Simulation summary

PdSbSe₄ (No. 12); r2SCAN+rVV10; volume of the conventional unit cell 283.6 Å³; number of formula units Z 2
La₆As₂SbBiP₂ (No. 12); MACE-MPA-0 (machine-learned potential); volume of the conventional unit cell 747.8 Å³; number of formula units Z 2
tetragonal rutile SnO₂; AM05; volume of the conventional unit cell 75.65 Å³; number of atoms in the cell 6
InFe₂Sc (No. 225); DFT (r2SCAN) (remark: doubtful); volume of the conventional unit cell (16 atoms) 262.9 Å³
LaTiSbS6 (Cmc21); r2SCAN+rVV10; volume of the conventional unit cell (36 atoms) 825.5 Å³; volume per atom 22.93 Å³
Sn2CGe (Cm); SevenNet-l3i5 (machine-learned potential); volume of the conventional unit cell (Z = 4) 354.4 Å³
Cs7CaTe5F23 (P-1); r2SCAN+rVV10; volume of the conventional unit cell 754.2 Å³; number of formula units Z 1; volume per atom 20.95 Å³
Ni₄Pt₄Mn₃ (No. 71); DFT (PBEsol) (remark: not the ground state); volume of the conventional unit cell (Z = 2) 279.5 Å³
Zn₇Ta₃₃ (No. 11); DFT (r2SCAN); volume of the conventional unit cell (80 atoms) 1392 Å³
Cd₃MgO₄ (No. 156); DFT (PBEsol); volume of the conventional unit cell 120.6 Å³; number of formula units Z 1
Ni₄FeP (No. 63); DFT (r2SCAN); volume of the conventional unit cell 262.6 Å³; number of atoms in the cell 24
PbHgLu (No. 194); DFT (r2SCAN) (remark: doubtful: the cell's symmetry or starting geometry may have kept it from a lower structure); volume of the conventional unit cell 152.5 Å³; number of atoms in the cell 6
CuTi₂Sb₃ (No. 115); DFT (r2SCAN); volume of the conventional unit cell (6 atoms) 118.5 Å³
PdCr₃N (No. 221); DFT (PBE) (remark: doubtful); volume of the conventional unit cell 56.40 Å³; number of atoms in the cell 5
SnSi₃Se₈ (No. 5); DFT (r2SCAN); volume of the conventional unit cell 673.3 Å³; number of formula units Z 2; volume per atom 28.05 Å³
SnMgBi₂O₆ (No. 123); MACE-MPA-0 (machine-learned potential); volume of the conventional unit cell (Z = 1) 129.4 Å³
zinc-blende GaP (F-43m); DFT (PBE); volume of the conventional unit cell 167.3 Å³; number of atoms in the cell 8
W₂HI₂Br₃ (No. 12); r2SCAN+U+rVV10; volume of the conventional unit cell (32 atoms) 997.8 Å³
YAgTe₂ (No. 160); HSE06+D3(BJ); volume of the conventional unit cell (hexagonal axes, Z = 3) 401.2 Å³; volume per atom 33.43 Å³
MnNiIr2 (I-4m2); DFT (r2SCAN); volume of the conventional unit cell (8 atoms) 104.5 Å³; volume per atom 13.06 Å³
Al₄GaSb₅ (No. 44); r2SCAN+rVV10; volume of the conventional unit cell 580.8 Å³; number of formula units Z 2
Pt₂Sn₂TiSe₁₀ (No. 156); vdW-DF2; volume of the conventional unit cell (15 atoms) 399.9 Å³
LiKGeCl₆ (No. 216); DFT (PBEsol); volume of the conventional unit cell (36 atoms) 864.0 Å³
MoCrO₆ (No. 26); PET-OMat-S (machine-learned potential) (remark: doubtful: it relaxed to a cell whose proportions differ from the given one's by over 8%); volume of the conventional unit cell 279.4 Å³; number of formula units Z 2
MgBa₂H₆ (No. 164); WC; volume of the conventional unit cell (9 atoms) 122.2 Å³; volume per atom 13.57 Å³
Co₄Mg₃Ge₃ (No. 63); DFT (r2SCAN); volume of the conventional unit cell (Z = 4) 593.2 Å³
CsLiSnS2 (C2/m); PET-OMAD-S (machine-learned potential); volume of the conventional unit cell 554.1 Å³; number of formula units Z 4; volume per atom 27.71 Å³
Cs2AuInH6 (Cm); PET-OMat-S (machine-learned potential); volume of the conventional unit cell (Z = 2) 470.9 Å³
LiAg7O4 (C2/m); DFT (PBEsol); volume of the conventional unit cell (24 atoms) 396.2 Å³; volume per atom 16.51 Å³
ZrCs₂Br₅I (No. 107); PET-MAD-S 1.6 (machine-learned potential); volume of the conventional unit cell 685.0 Å³; number of formula units Z 2
AlYLa₂O (No. 123); DFT (r2SCAN); volume of the conventional unit cell (Z = 1) 120.8 Å³; volume per atom 24.16 Å³
PdZrGeSi (No. 31); DFT (r2SCAN); volume of the conventional unit cell (Z = 2) 132.4 Å³